ZrRuCo2C (P4/mmm, No. 123); r2SCAN meta-GGA; unit cell volume 59.66 Å³; number of atoms in the cell 5
MgHgZn2S4 (R3m); r2SCAN meta-GGA; unit cell volume (hexagonal axes) 524.3 Å³; number of formula units Z 3